{"formula": "Tl2SnBr6", "sg": "I4/m", "xc": "HSE", "computed minimum direct band gap [eV]": 2.53, "computed band gap in the presence of spin-orbit coupling [eV]": 2.24, "computed smallest same-k valence-to-conduction gap with SOC [eV]": 2.41}
{"formula": "Fe5Ni2 intermetallic", "sg": "R-3m, rhombohedral", "xc": "r²SCAN", "shear modulus [GPa]": 60, "elastic modulus (E) [GPa]": 161}
{"formula": "barium dysprosium iron oxide BaDyFe4O7", "sg": "P1, triclinic", "case": "at 300 K", "xc": "r2SCAN+U", "lattice thermal conductivity along the a axis within a single 100 nm grain [W/(m·K)]": 0.93, "lattice contribution to the thermal conductivity along b within one grain of size 100 nm [W/(m·K)]": 1.3, "κL along c in a single 100 nm grain [W/(m·K)]": 1.1}
{"formula": "In2O", "sg": "P-3m1", "xc": "HSE12s", "electronic DOS in a window of about ±0.2 eV centered on the Fermi energy [states/eV per atom]": 0.152, "average vF [10⁵ m/s]": 8.688}
{"formula": "AgHgPS4", "sg": "Pc, monoclinic", "case": "mobile electrons", "xc": "r2SCAN+SOC", "maximum PF/τ at room temperature [×10¹⁰ W/(m K² s)]": 5.0, "maximum PF/τ at 600 K [×10¹⁰ W/(m K² s)]": 9.3, "maximum PF/τ at 900 K [×10¹⁰ W/(m K² s)]": 13}
{"formula": "amorphous B0.9Mg0.1O1.45 on GaN", "xc": "r2SCAN with hybrid band edges", "remark": "a learned potential made the glass; this method failed a lab check: barrier for electrons", "conduction band offset (B0.9Mg0.1O1.45 relative to GaN) [eV]": 4.41}
{"formula": "Y2ScInN4", "sg": "Pmm2", "xc": "GGA-PBEsol", "remark": "doubtful", "average high-frequency dielectric constant": 10.40, "zero-frequency electronic refractive index (directional average)": 3.225}
{"formula": "rock-salt YN", "sg": "Fm-3m", "xc": "r²SCAN", "average LO phonon energy [meV]": 68}
{"formula": "alpha-FeSO4", "sg": "Cmcm, orthorhombic", "xc": "r2SCAN+U", "computed VBM–CBM gap [eV]": 3.27}
{"formula": "GdNpPO", "sg": "Pmc2_1, orthorhombic", "xc": "r²SCAN", "neptunium 5f occupation number per atom": 4.1, "band center ε_5f − E_VBM of occupied Np states [eV]": -0.89, "phosphorus 3p occupation number per atom": 3.7, "band center ε_3p − E_VBM of occupied P states [eV]": -2.61, "oxygen 2p occupation number per atom": 4.7, "band center ε_2p − E_VBM of occupied O states [eV]": -5.60}
{"formula": "chromium niobium selenide CrNbSe5", "sg": "P2_1/m, monoclinic", "xc": "r2SCAN+rVV10", "elastic constant C46 [GPa]": -8.3}
{"formula": "Sc4Ag3Al intermetallic", "sg": "P4/mmm, tetragonal", "xc": "r²SCAN", "average Bader volume per Sc atom [Å3]": 12.2, "average Bader volume per Ag atom [Å3]": 27.6, "average Bader volume per Al atom [Å3]": 26.7}